triclinic Bi12O16F5 in P-1 by r2SCAN → electron effective mass along a 7.3 m_e, conduction-band effective mass at 3° to the b direction 20 m_e
monoclinic K2TiSb2S6 in C2/m by r²SCAN+rVV10 → E(VB) − E(VB−1) 1.36 eV
monoclinic TlPb2PuCl8 in P2/m by r²SCAN+U → cell volume per atom 33.3 Å³/atom
monoclinic AgCdInSe3 in Cm, CB electrons by r²SCAN+SOC (remark: The undoped crystal's own electrons and holes change the coefficient by 10 μV/K or more up to 10¹⁸ per cm³ at 600 K and up to 10¹⁹ at 900 K, and the second set's often at heavier doping and lower temperature too. Those values hang on the gap, and on giving electrons and holes the same relaxation time. r2SCAN usually makes a gap too narrow. HSE06 gives these bands a gap of 0.71 eV) → thermopower S with 1e+18 carriers/cm³ at 300 K -160 μV/K, thermopower S with 1e+19 carriers/cm³ at 300 K -56 μV/K
tetragonal Sc2CuC in P4/nmm by r2SCAN → cell volume per atom 15.1 Å³/atom
hexagonal HfN in P63/mmc by r2SCAN → magnetization M 0.00 μ_B/atom
cubic Fe3Ru4Ga in Im-3m by r2SCAN → shear modulus G 117 GPa, Young's modulus (Y) 301 GPa
tetragonal TaV4Mo5 in P4/mmm by r2SCAN → elastic constant C11 392 GPa, elastic constant C12 157 GPa, elastic constant C13 159 GPa, elastic constant C33 402 GPa, elastic constant C44 40.6 GPa, elastic constant C66 41.5 GPa